DFT results

Q: What does DFT (r2SCAN) give for LiCaCoH6 (F-43m) (+2% biaxial strain in the (110) plane, other dimensions held)?
A: The computed smallest direct gap is 2.527 eV.

Task: estimate the r2SCAN+rVV10 shifted to the HSE06 gap result for I6KLi2Sb (R-3).
Answer: refractive index at long wavelengths 2.20, electronic permittivity 4.83, refractive index at 589 nm 2.38, birefringence at long wavelengths 0.081, birefringence at 589 nm 0.119 and Abbe number 7.5

Q: What does r2SCAN with HSE06 band edges give for a chromium-on-magnesium antisite defect (Cr_Mg) in MgCrO4 (magnesium chromate(VI)) (Cmcm) (equilibrated with the crystal's decomposition phases)?
A: The formation energy with Fermi level at valence band top (charge +3) is -1.65 eV, the formation energy with Fermi level at valence band top (charge +2) is -2.02 eV, the formation energy with Fermi level at valence band top (charge +1) is -1.48 eV, the formation energy with Fermi level at valence band top (charge 0) is 1.44 eV, the formation energy with Fermi level at valence band top (charge -1) is 5.32 eV and the formation energy with Fermi level at valence band top (charge -2) is 9.76 eV.

Q: What does DFT (r2SCAN) give for BaCaNb4O12 (P4/mmm)?
A: The energy above hull is 113 meV/atom, the cohesive energy is 6.56 eV/atom and the density is 4.94 g/cm³.